DFT results

cubic HoRh (Pm-3m) / DFT-PBEsol / ΔE_f -0.87 eV per atom [expt.: formation enthalpy = -174 kJ/mol (298 K, high temperature calorimetry)]
cubic Y3RuIn (Pm-3m) / DFT (r2SCAN) / ΔE_f -0.25 eV per atom
monoclinic TiMn3RuP4 (P2_1/m) / r2SCAN+rVV10 / ΔE_f -0.71 eV per atom
tetragonal Ti4Pd4Au (I4/mmm) / DFT (r2SCAN) / ΔE_f -0.49 eV per atom
orthorhombic Ti6Co5Fe (Immm) / MACE-MPA-0 (machine-learned potential) / ΔE_f -0.39 eV per atom
triclinic C22H14N4O4 (P-1) / r2SCAN+rVV10 / ΔE_f 0.03 eV per atom
monoclinic Sn2SeS (P2_1/m) / r2SCAN+rVV10 / ΔE_f -0.50 eV per atom
parakeldyshite (Na2ZrSi2O7) / DFT (r2SCAN) / ΔE_f -3.00 eV per atom [expt.: formation enthalpy = -865.93 kcal/mol (298 K)]
trigonal Cs2InScS4 (P-3m1) / LAK / ΔE_f -1.58 eV per atom
orthorhombic YZrGa4 (Immm) / DFT (r2SCAN) / ΔE_f -0.65 eV per atom
monoclinic OsBr6Cl2 (P2_1/c) / r2SCAN+rVV10 / ΔE_f -0.24 eV per atom
triclinic In2SiS3 (P-1) / r2SCAN+rVV10 / ΔE_f -0.57 eV per atom
tetragonal TaMnPt2 (P4/mmm) / DFT (r2SCAN) / ΔE_f -0.62 eV per atom
beta-BaZrF6 / DFT (r2SCAN) / ΔE_f -4.16 eV per atom
orthorhombic BaAg5In (Pnma) / DFT (r2SCAN) / ΔE_f -0.21 eV per atom
monoclinic Ac2CrO6 (C2/c) / DFT (r2SCAN) / ΔE_f -3.04 eV per atom